DFT results

TiTaCr4 (F-43m); PBEsol+DMFT; linear specific heat coefficient γ 10.224 mJ/(mol K²)
La4Sn2Sb (I-42d); r²SCAN; energy above the convex hull 2 meV/atom; cohesive energy 4.61 eV/atom; D(E_F) 0.85 per eV per atom; band-structure Sommerfeld coefficient γ_band 13.93 mJ/(mol K²); crystallographic density D_x 6.44 g/cm³; SOC-corrected formation energy -1.069 eV/atom
ErRuGe (Pnma); r²SCAN; energy above the convex hull 47 meV/atom; D(E_F) 0.75 per eV per atom; band-structure Sommerfeld coefficient γ_band 5.28 mJ/(mol K²); crystallographic density D_x 10.39 g/cm³
zinc gallium sulfide (ZnGa2S4) (P-42m); r²SCAN; vibrational contribution to the entropy at 50 K 18.2 J/(mol K); vibrational contribution to the entropy at 100 K 58.8 J/(mol K); vibrational contribution to the entropy at 200 K 136.5 J/(mol K); vibrational contribution to the entropy at 298 K 195.3 J/(mol K); vibrational contribution to the entropy at 600 K 309.4 J/(mol K); vibrational contribution to the entropy at 1000 K 396.9 J/(mol K)
LiDySe2 (R-3m); r²SCAN; Cv (T = 50 K) 35.2 J/(mol K); Cv (T = 100 K) 71.6 J/(mol K); Cv (T = 200 K) 91.2 J/(mol K); Cv (T = 298 K) 95.6 J/(mol K); Cv (T = 600 K) 98.8 J/(mol K); Cv (T = 1000 K) 99.6 J/(mol K)
La2CeAlBr3 (P4/mmm); r²SCAN+rVV10; energy above the convex hull 21 meV/atom; cohesive energy 4.46 eV/atom; D(E_F) 0.33 per eV per atom; band-structure Sommerfeld coefficient γ_band 5.46 mJ/(mol K²); crystallographic density D_x 4.94 g/cm³
Ag2In2GeS6 (Cc); r²SCAN; Cv (T = 50 K) 97 J/(mol K); Cv (T = 100 K) 163 J/(mol K); Cv (T = 200 K) 229 J/(mol K); Cv (T = 298 K) 251 J/(mol K); Cv (T = 600 K) 268 J/(mol K); Cv (T = 1000 K) 272 J/(mol K)
La2PdAs2 (P63/mmc); r²SCAN+rVV10; energy above the convex hull 3 meV/atom; cohesive energy 5.38 eV/atom; D(E_F) 0.13 per eV per atom; band-structure Sommerfeld coefficient γ_band 1.50 mJ/(mol K²); crystallographic density D_x 7.06 g/cm³